Simulation summary

Calculations on Mg2SeS (space group R-3m) with HSE06 yield an n-type Fermi surface complexity factor Nv*K* from HSE06 of 6.1, a largest principal electron effective mass (HSE06) of 1.90 m_0, a minimum vertical separation between the two lowest conduction bands near the CBM (HSE06) of 0.60 eV, an assured Fermi surface complexity factor for electrons from HSE06 of 6.1, an assured DOS mass md* for electrons from HSE06 of 1.66 m_0 and a minimum direct CB1–CB2 splitting near the CBM (HSE06, up to 5 eV) of 0.60 eV.